Crystal	Symmetry	Theory	Remark	Formation energy [eV per atom]	observed
ordered Mg0.5Cd0.5Te	I-42d	DFT (LDA)	-	-0.6	-
orthorhombic YFeO3	Pnma	DFT (r2SCAN)	-	-2.8	-
zirconium(II) iodide	P63/mmc	HSEsol	-	-1.1	ZrI2 (phase not stated): formation enthalpy = -259 kJ/mol (298 K)
FeSn2Zr6	P-62m	hybrid DFT (HSE06)	-	-0.3	-
Mg3Se5TeZn3	P3m1	PET-OMAD-S (machine-learned potential)	-	-0.8	-
AlRe8Ti3	P3m1	DFT (LDA)	doubtful: it includes the strain energy of another functional's geometry	-0.1	-
BiGaLi4O6	C2	DFT (r2SCAN)	-	-1.8	-
Cl2Cs2I4Ti	C2/m	r²SCAN+rVV10	-	-1.6	-
ErOs	Pm-3m	DFT (r2SCAN)	-	-0.2	-
Zr4InC3	P63/mmc	DFT (r2SCAN)	-	-0.9	-
AsHg4I5	Cmce	r²SCAN+rVV10	-	-0.3	-
FeGeV2	P21/m	DFT (r2SCAN)	-	-0.2	-
Tb2C2Te	C2/c	DFT (r2SCAN)	-	-0.9	-
SnC2O4	C2/c	rev-vdW-DF2	doubtful: it includes the strain energy of another functional's geometry	-1.3	-
BaCsSe4Ta	P21/m	r²SCAN+rVV10	-	-1.6	-
C2LiN4Sc	C2/m	hybrid DFT (HSE06)	-	-0.8	-